* Al1 Ni1 Si1 [Pnma]: r²SCAN resistivity times mean free path along worst axis 13.3 ×10⁻¹⁶ Ω m²
* Cd1 Sb2 Si1 [I-42d]: HSE06 computed widest gap near the Fermi level 0.883 eV, computed gap between filled and empty levels 0.883 eV
* Bi1 Rb3 Sc2 Se6 [C2/m]: HSE06 computed band gap 2.9 eV
* ZrTiPt2Si2 [P-4m2], -4.5% biaxial strain in the (001) plane, other dimensions held: r²SCAN lowest optical phonon at the zone centre (negative if imaginary) 115.4 cm⁻¹
* Ni(VO)2(PO4)2·4H2O [I4/m], at 300 K: r2SCAN+U median speed (heat carriers) 2.9 km/s
* CaNi3AlB [P6/mmm]: r²SCAN states at the Fermi level per eV per atom of its element (Ca 3d) 0.10, states at the Fermi level per eV per atom of its element (Ni 3d) 0.52, states at the Fermi level per eV per atom of its element (Al 3p) 0.27, states at the Fermi level per eV per atom of its element (B 2p) 0.31
* melt-quenched amorphous Hf0.76Ta0.24O2.12: r2SCAN with HSE06's shift (remark: a learned potential made the glass) computed Tauc gap 5.006 eV, refractive index at 633 nm 2.113
* Co5 Ir1 Te12 [C2/m], recoil-free γ-ray resonance absorption by iridium-193: r2SCAN+rVV10 isomer shift against Ir metal (Ir) -0.34 mm/s
* TaNiPd6 [I4/mmm]: r²SCAN shear modulus 78.5 GPa, Young's modulus 208 GPa, Poisson ratio 0.33, density 12.5 g/cm³, hydrostatic bulk modulus 199 GPa, universal anisotropy index 0.49
* Ga2 In3 Mg3 [C2/m]: r²SCAN width of hyperbolic range 0.00 eV, mean interband ε2 from 800 to 2500 nm 93
* Ag1 Cu1 Si1 Te3 [Cc], temperature: 300, bands: hse06, carriers: holes, doping: 19: r2SCAN's bands fitted to HSE06's (with spin-orbit coupling) band gap of the bands used, in HSE06 with spin-orbit coupling 0.81 eV
* As1 Bi1 Ni2 P1 Sb1 [P2_1]: SCAN density of states within about 0.4 eV of the Fermi level 0.381 states/eV per atom
* Be3 F9 Rb1 Zn1 [P-6c2], beryllium self-interstitial (Be_{i}): r2SCAN with HSE06 band edges (remark: further charges may be stable) unpaired electrons (charge +2) 0.00, unpaired electrons (charge +1) 1, unpaired electrons (charge 0) 0.00
* Ba4 Co1 O12 Os2 [R-3m], recoil-free γ-ray resonance absorption by osmium-189: r²SCAN isomer shift against a source of ¹⁸⁹Ir (Os) -1.71 mm/s
* Br8 Ca1 Co2 Tl1 [P-1]: r2SCAN+U+rVV10 volume 31 Å³/atom
* Ag3 Ba2 Ga1 [Imm2]: r²SCAN nearest neighbours (Ag–Ga) 2.66 Å, nearest neighbours (Ag–Ag) 2.82 Å, nearest neighbours (Ba–Ag) 3.48 Å
* TaAgAl [Imma]: r²SCAN density of states within about 0.4 eV of the Fermi level 0.507 states/eV per atom, highest zone-centre vibration of the computed cell 473.0 cm⁻¹
* Al1 S6 Tb3 [Cmc2_1]: r2SCAN+rVV10 bulk modulus 74 GPa
* Cs1 K1 Na1 Sb1 [P-3m1], uniaxial strain ε = -3% along [11-20]: PET-OMat-S (machine-learned potential) lowest optical phonon at the zone centre (negative if imaginary) 29.69 cm⁻¹
* Ga2 Ge1 Te4 [P-3m1]: r2SCAN+rVV10 formation energy -0.2 eV/atom
* Bi4 Pd4 Zr3 [I-42m]: r²SCAN mean longitudinal polar phonon 24 meV
* C6H8B2Te4 [P-1], at 2 GPa: HSE06+D3 longest distance from Te to its first shell of neighbours 1.669 Å, change in volume -18.31 %
* Ba3 O1 Se2 [C2/c]: r2SCAN+rVV10 density 5.00 g/cm³, energy above competing phases 71 meV/atom, cohesive energy 4.96 eV/atom
* Ga1 In2 Na3 O6 [P-31m], +2% [0001] uniaxial strain, lateral dimensions fixed: evGW0@r2SCAN computed band gap 4.1 eV